Calculated properties

| compound | symmetry | method | result |
|---|---|---|---|
| La4Rh7As6 | Im-3m, No. 229 | r2SCAN meta-GGA | La 5d orbital occupancy per atom 2.2; La 5d-band center vs. E_F (occupied states) -3.40 eV; La 4f orbital occupancy per atom 0.2; La 4f-band center vs. E_F (occupied states) -2.62 eV; Rh 4d orbital occupancy per atom 8.3; Rh 4d-band center vs. E_F (occupied states) -2.79 eV |
| GaPBr | R-3m, No. 166 | r2SCAN+rVV10 | Ga 4s orbital occupancy per atom 1.0; occupied Ga 4s band center relative to the valence band maximum -7.69 eV; Ga 4p orbital occupancy per atom 1.8; P 3p orbital occupancy per atom 3.6; Br 4p orbital occupancy per atom 5.3; occupied Br 4p band center relative to the valence band maximum -2.04 eV |
| Sc2ZrIr | Pnma, No. 62 | r2SCAN meta-GGA | Sc 3d orbital occupancy per atom 1.8; Sc 3d-band center vs. E_F (occupied states) -1.78 eV; Zr 4d orbital occupancy per atom 3.1; Zr 4d-band center vs. E_F (occupied states) -1.90 eV; Ir 5d orbital occupancy per atom 8.0; Ir 5d-band center vs. E_F (occupied states) -3.30 eV |
| HfCuGa | P63/mmc, No. 194 | r2SCAN meta-GGA | Ga 4p orbital occupancy per atom 2.7; Ga 4p-band center vs. E_F (occupied states) -2.83 eV |